Computed values

HSEsol gives SSb2Se2 (Pnma) a total spin moment of 0.00 μB per formula unit.
DFT-r2SCAN predicts that NbO8TiZr2 (C2/m) (remark: another spin order may be lower) has a total spin moment of 1.00 μB per formula unit.
DFT-r2SCAN predicts that Hf2Ti3Sn (Fmmm) has a total spin moment of 0.00 μB per formula unit.
DFT-r2SCAN gives NiPt (P63/mmc) a total spin moment of 1.1 μB per formula unit.
r²SCAN+rVV10 predicts that GaKPtSe4 (Pnma) has a total spin moment of 0.00 μB per formula unit.
PBEsol+U gives InZnVF6 (P312) (remark: another spin order may be lower) a total spin moment of 2.00 μB per formula unit.
DFT-HSE06 gives vysotskite (PdS) a total spin moment of 0.00 μB per formula unit.
r²SCAN+rVV10 predicts that CCu3LaO5 (P21/c) has a total spin moment of 0.00 μB per formula unit.
r²SCAN+U gives BiCu2O4 (Fddd) a total spin moment of 0.00 μB per formula unit.
DFT-r2SCAN gives N2S3Y4 (C2/m) a total spin moment of 0.00 μB per formula unit.
vdW-DF-cx predicts that AcIS (P4/nmm) has a total spin moment of 0.00 μB per formula unit.
r²SCANh gives Ca3VN3 (Cmcm) a total spin moment of 0.00 μB per formula unit.
DFT-PBEsol gives CrCs2F5 (P4/mmm) a total spin moment of 0.00 μB per formula unit.
DFT-PBEsol gives F6LiMnV (P42nm) (remark: other calculations of this phase find no net moment) a total spin moment of 7.00 μB per formula unit.
r²SCAN+rVV10 predicts that Cs2CdSnTe4 (I-42m) has a total spin moment of 0.00 μB per formula unit.
DFT-r2SCAN gives LiScSn (P63/mmc) a total spin moment of 0.1 μB per formula unit.